{"compound": "HfTaTi₂N₄", "space_group": "Cmmm", "method": "GGA-PBEsol", "unit-cell volume [Å³]": 163.1, "number of formula units Z": 2}
{"compound": "Rb₂CS₃", "space_group": "Fmm2", "method": "r²SCAN+rVV10", "unit-cell volume (Z = 4) [Å³]": 813.8}